DFT results

With PBEsol+U, we obtain for Zn2SSe [P3m1] a volume of the unit cell of 79.78 Å³ and a number of atoms in the cell of 4.
Calculations on CuAl5O8 [F-43m, no. 216] with MACE-MPA-0 (machine-learned potential) yield a volume of the unit cell (Z = 4) of 534.8 Å³.
Calculations on Ba2SnO3 [P6_3/mcm, no. 193] with r²SCAN yield a volume of the unit cell (12 atoms) of 244.1 Å³ and a volume per atom of 20.34 Å³.
With PET-OMAD-S (machine-learned potential), we obtain for Al6N2P2SbAs [P1, no. 1] a volume of the unit cell of 212.9 Å³ and a number of formula units Z of 1.
With r²SCAN, we obtain for Hf3Hg4C2 [P-3m1] a volume of the unit cell (Z = 1) of 164.5 Å³.
Calculations on LuAg4 [I4/m, no. 87] with r2SCAN+rVV10 yield a volume of the unit cell (Z = 2) of 182.6 Å³.
With PBEsol, we obtain for Fe2Ni5 [C2/m, no. 12] a volume of the unit cell of 148.4 Å³ and a number of formula units Z of 2.
Calculations on Ti4PdS8 [I-4m2, no. 119] with PBEsol yield a volume of the unit cell (Z = 2) of 483.7 Å³ and a volume per atom of 18.60 Å³.
Calculations on PdAu2InBi [P3m1, no. 156] with HISS yield a volume of the unit cell (10 atoms) of 245.2 Å³.
Calculations on H4MnAs3NS6 [R3] with r2SCAN+rVV10 yield a volume of the unit cell (hexagonal axes, Z = 3) of 793.0 Å³.
Calculations on Ag5Ge [C2/m] with PBEsol yield a volume of the unit cell of 200.9 Å³, a number of atoms in the cell of 12 and a volume per atom of 16.74 Å³.
With r²SCAN, we obtain for CsCl-type YPd a volume of the unit cell (Z = 1) of 42.80 Å³.
With HSE06, we obtain for AgAuSn8 [C222, no. 21] a volume of the unit cell (Z = 2) of 510.0 Å³.
Calculations on Ca6RuPt2 [P-62m] with r²SCAN yield a volume of the unit cell of 228.0 Å³ and a number of formula units Z of 1.
Calculations on Ga2Al3Sb5 [I-4m2, no. 119] with PET-OMat-S+D3(BJ) (machine-learned potential) yield a volume of the unit cell (20 atoms) of 580.1 Å³ and a volume per atom of 29.00 Å³.
With SevenNet-0+D3(BJ) (machine-learned potential), we obtain for KCdCO3F [P-6m2, no. 187] a volume of the unit cell (Z = 1) of 99.25 Å³.